First-principles data

Compound	Symmetry	Method	Remark	Result
Ca4TbO(BO3)3	Cm	r²SCAN	4f levels left out	upper-bound estimate of the polarization reversal barrier E_b 401 meV atom⁻¹; upper bound on the ideal switching field 231 MV/cm; nonpolar reference energy per atom above the polar state 401 meV atom⁻¹
Bi3GaO6	Cmc2_1, no. 36	r²SCAN	-	upper-bound estimate of the polarization reversal barrier E_b 214 meV atom⁻¹; polar double-well depth (upper bound) 60.1 meV atom⁻¹; upper bound on the ideal switching field 747 MV/cm; nonpolar reference energy per atom above the polar state 171 meV atom⁻¹
Zr3WN6	Cmc21	r²SCAN	-	upper-bound estimate of the polarization reversal barrier E_b 545 meV atom⁻¹; polar double-well depth (upper bound) 167 meV atom⁻¹; upper bound on the ideal switching field 288 MV/cm; nonpolar reference energy per atom above the polar state 167 meV atom⁻¹